DFT results

## tetragonal MgNiIrSn (I-4m2)
DFT (r2SCAN) results
shortest Mg–Ir bond length: 2.72 Å
shortest Mg–Ni bond length: 2.72 Å
shortest Ni–Sn bond length: 2.72 Å

## TlAgNpCl6 (P-31c)
r²SCAN+U results
shortest Np–Cl bond length: 2.63 Å
shortest Ag–Cl bond length: 2.76 Å
shortest Tl–Cl bond length: 3.19 Å

## monoclinic Rb3Bi2As (C2/c)
r²SCAN+rVV10 results
shortest Bi–As bond length: 2.77 Å
shortest Rb–As bond length: 3.62 Å

## cubic ordered Hf0.5Zr0.5Ta2 (F-43m)
DFT (r2SCAN) results
Ta–Ta nearest-neighbor distance: 2.77 Å
shortest Hf–Ta bond length: 3.25 Å
shortest Zr–Ta bond length: 3.25 Å

## Ce2TeF4 (R-3m)
r²SCAN+U results
shortest Ce–F bond length: 2.40 Å
shortest Ce–Te bond length: 3.35 Å

## monoclinic Sr3Pt4Ge2 (C2/m)
DFT (r2SCAN) results
shortest Pt–Ge bond length: 2.45 Å
shortest Sr–Pt bond length: 3.13 Å

## KLiSnF6 (P-31c)
DFT (r2SCAN) results
shortest Sn–F bond length: 1.98 Å
shortest Li–F bond length: 2.04 Å
shortest K–F bond length: 2.66 Å

## tetragonal Ca2Cu3AuGe4 (P-4m2)
DFT (r2SCAN) results
shortest Cu–Ge bond length: 2.37 Å
shortest Au–Ge bond length: 2.55 Å
shortest Ca–Ge bond length: 3.16 Å

## C7H6Cl2N2S (P-1)
r²SCAN+rVV10 results
shortest H–N bond length: 1.01 Å
shortest C–H bond length: 1.08 Å
shortest C–N bond length: 1.33 Å
C–C nearest-neighbor distance: 1.39 Å
shortest C–S bond length: 1.70 Å
shortest C–Cl bond length: 1.72 Å

## monoclinic W3Mo8 (C2/m)
DFT (r2SCAN) results
Mo–Mo nearest-neighbor distance: 2.73 Å
shortest W–Mo bond length: 2.73 Å

## orthorhombic YIrIn4 (Pmma)
DFT (r2SCAN) results
shortest Ir–In bond length: 2.62 Å
shortest Y–Ir bond length: 2.91 Å

## rhombohedral NaZn4P3 (R-3m)
DFT (r2SCAN) results
shortest Zn–P bond length: 2.34 Å
shortest Na–P bond length: 3.03 Å

## InBi (F-43m)
r²SCAN+rVV10 results
shortest In–Bi bond length: 2.91 Å

## cubic Gd3Au3Sb4 (I-43d)
r²SCAN+rVV10 results
shortest Au–Sb bond length: 2.79 Å
shortest Gd–Au bond length: 3.03 Å

## tetragonal Mn3Pd12In (P4/mmm)
DFT (r2SCAN) results
shortest Mn–Pd bond length: 2.75 Å
Pd–Pd nearest-neighbor distance: 2.75 Å
shortest Pd–In bond length: 2.77 Å

## Ge13Sb13Te32 (P1)
r²SCAN+rVV10 results
shortest Ge–Te bond length: 2.69 Å
shortest Sb–Te bond length: 2.77 Å

## tetragonal ordered W0.5Mo0.5Cr (P4/mmm)
DFT (r2SCAN) results
shortest Mo–Cr bond length: 2.61 Å
shortest W–Cr bond length: 2.61 Å

## trigonal AuAsTeO6 (P-31c)
DFT (r2SCAN) results
shortest As–O bond length: 1.86 Å
shortest Te–O bond length: 1.95 Å
shortest Au–O bond length: 2.50 Å

## omega-Nb (P6/mmm)
DFT (r2SCAN) results
Nb–Nb nearest-neighbor distance: 2.66 Å

## orthorhombic Mg2Co2Ga (Immm)
DFT (r2SCAN) results
Co–Co nearest-neighbor distance: 2.35 Å
shortest Co–Ga bond length: 2.39 Å
shortest Mg–Co bond length: 2.70 Å

## CaRhAl5 (P4/mmm)
DFT (r2SCAN) results
shortest Rh–Al bond length: 2.53 Å
Al–Al nearest-neighbor distance: 2.68 Å
shortest Ca–Al bond length: 3.00 Å

## tetragonal Li2PbCdO4 (I-42m)
DFT (r2SCAN) results
shortest Li–O bond length: 1.98 Å
shortest Pb–O bond length: 2.08 Å
shortest Cd–O bond length: 2.21 Å

## monoclinic CaSbS2I (C2/m)
r²SCAN+rVV10 results
shortest Sb–S bond length: 2.47 Å
shortest Ca–S bond length: 2.82 Å
shortest Ca–I bond length: 3.02 Å

## orthorhombic PuCl4 (Cmmm)
r²SCAN+rVV10 results
shortest Pu–Cl bond length: 2.50 Å

## Ba2Ag3Zn2 (Cmcm)
DFT (r2SCAN) results
Zn–Zn nearest-neighbor distance: 2.65 Å
shortest Ag–Zn bond length: 2.73 Å
shortest Ba–Ag bond length: 3.30 Å

## Sn4Sb3Te (Cmmm)
r²SCAN+rVV10 results
shortest Sn–Sb bond length: 3.02 Å
shortest Sn–Te bond length: 3.12 Å

## tetragonal Mg9In2Bi (P4/mmm)
DFT (r2SCAN) results
shortest Mg–In bond length: 3.13 Å
Mg–Mg nearest-neighbor distance: 3.13 Å
shortest Mg–Bi bond length: 3.18 Å

## monoclinic K2Bi2US6 (C2/m)
r²SCAN+rVV10 results
shortest U–S bond length: 2.70 Å
shortest Bi–S bond length: 2.80 Å
shortest K–S bond length: 3.19 Å

## tetragonal Sc2GaGe2 (P4/mbm)
DFT (r2SCAN) results
Ge–Ge nearest-neighbor distance: 2.47 Å
shortest Ga–Ge bond length: 2.68 Å
shortest Sc–Ge bond length: 2.73 Å

## tetragonal PmZnSbO (P4/nmm)
DFT (r2SCAN) results
shortest Pm–O bond length: 2.35 Å
shortest Zn–Sb bond length: 2.71 Å

## Tl4AgNp3O12 (Im-3m)
r²SCAN+U results
shortest Np–O bond length: 1.91 Å
shortest Ag–O bond length: 2.40 Å
shortest Tl–O bond length: 3.04 Å

## hexagonal Fe6Ga2B (P-62m)
DFT (r2SCAN) results
shortest Fe–B bond length: 2.12 Å
shortest Fe–Ga bond length: 2.50 Å